Calculated properties

* CsIF₈ (P4/nmm, no. 129): r2SCAN meta-GGA average volume per atom 15.9 Å3/atom
* Ca4N2Te (Cmcm): HSE06 hybrid DFT calculated direct band gap 1.62 eV, calculated E_g (with SOC) 1.53 eV, calculated direct gap E_g,dir with spin-orbit coupling included 1.60 eV
* PtCuGa (C2/m, no. 12): r2SCAN meta-GGA mean atoms-in-molecules (AIM) basin volume for Pt 18.7 Å^3, mean atoms-in-molecules (AIM) basin volume for Cu 11.5 Å^3, mean atoms-in-molecules (AIM) basin volume for Ga 11.7 Å^3
* VCo2Pd (R-3m): r²SCAN with spin–orbit coupling MAE/V 0.76 MJ/m³, E_MAE 0.077 meV per magnetic atom, anisotropy field 7.2 T, dimensionless magnetic hardness (κ) 3.71, theoretical maximum energy product 14 kJ/m³, magnetization due to electron spin 0.26 T